Computed values

1. Y4RuIn (space group F-43m): DFT-r2SCAN cell volume per atom 26 Å^3/atom